Simulation summary

formula, symmetry, functional, result
BaIrRhCu, R3m, GGA-PBEsol, "unit cell volume (hexagonal axes, 12 atoms) 263.8 Å³; volume per atom 21.98 Å³"
YZr₃Al₈, P3m1, HSE12s+SOC, unit cell volume (12 atoms) 218.1 Å³
PbO, P4/nmm, rev-vdW-DF2, unit cell volume 82.84 Å³; number of atoms in the cell 4
RhCoNi₂Cu₂, Cm, MACE-MPA-0 (machine-learned potential), unit cell volume 143.9 Å³; number of formula units Z 2
Sn₂SSe₃, P3m1, r2SCAN+D3(BJ), unit cell volume 147.2 Å³; number of formula units Z 1
ordered Ga₀.₈Al₀.₂P, I4̄, DFT-LDA, unit cell volume 395.0 Å³; number of atoms in the cell 20; volume per atom 19.75 Å³
FrAgF₅, C2/m, HSE, unit cell volume 274.7 Å³; number of atoms in the cell 14
PdAu₃Ag, P3m1, GGA-PBE, unit cell volume 99.61 Å³; number of formula units Z 1
FeGe₂, Fmmm, PET-OMat-S (machine-learned potential), unit cell volume (24 atoms) 349.4 Å³
SrY3HfN5, C2/c, r²SCAN, unit cell volume 1166 Å³; number of atoms in the cell 80
Mn₃Al₂B, P4₁32, r²SCAN, unit cell volume (Z = 4) 289.2 Å³
Ni5Cu3In4, P3m1, GGA-PBEsol, unit cell volume 164.6 Å³; number of formula units Z 1
In₃P₂Sb, I4̄m2, GGA-PBEsol, unit cell volume 339.1 Å³; number of atoms in the cell 12
MgGeN₂, P3m1, TPSS, unit cell volume 48.15 Å³; number of atoms in the cell 4; volume per atom 12.04 Å³
Zn₂ZrS₄, P4₁22, r2SCAN+rVV10, unit cell volume (Z = 4) 559.4 Å³
BaCuO2, Cmcm, r2SCAN+rVV10, unit cell volume (16 atoms) 255.0 Å³
NiGeTeO₆, R3, r²SCAN, "unit cell volume (hexagonal axes, Z = 3) 286.7 Å³; volume per atom 10.62 Å³"
In₄NSb₃, Pmm2, HSE03+SOC, unit cell volume 232.3 Å³; number of atoms in the cell 8; volume per atom 29.04 Å³
SmInS₃, Pmc2₁, r²SCAN, unit cell volume 233.3 Å³; number of atoms in the cell 10; volume per atom 23.33 Å³
Ta₅Ni₄P₄, I4/m, r²SCAN, unit cell volume (Z = 2) 342.7 Å³
ordered HgS₀.₂₅Se₀.₇₅, Cm, Stillinger-Weber (force field), unit cell volume 437.5 Å³; number of atoms in the cell 16
TaIr, P4/mmm, GGA-PBEsol, unit cell volume 31.22 Å³; number of formula units Z 1
CsGaAsH, P3m1, PET-OMat-S (machine-learned potential), unit cell volume (Z = 1) 102.7 Å³; volume per atom 25.67 Å³
TlSe-type KInS₂, -, r²SCAN, unit cell volume 409.6 Å³; number of formula units Z 4